Computed values

- europium fluorochloride (EuClF) (P4/nmm, tetragonal): DFT (r2SCAN) isochoric specific heat at 298 K 0.339 J/(g K)
- ZrIrPdZn (I-4m2, tetragonal): DFT (r2SCAN) absorption of a small sphere in water (400 to 700 nm) 13 μm²/μm³, absorption of a small sphere in water (700 to 1350 nm) 4.7 μm²/μm³
- SrBi₂SnO₆ (R3, rhombohedral): hybrid DFT (HSE06) electronic permittivity 4.80, refractive index 2.19, birefringence 0.063, reflectance below the gap 0.139, electronic polarisability 20.9 Å³ per formula unit
- ZnMn₃Nb₂O₉ (P3c1, trigonal): r²SCAN+U effective density of valence states at 300 K 1.9e+20 per cm³, distance to the next valence band of its spin 0.00 eV, distance to the valence top of the other spin 0.32 eV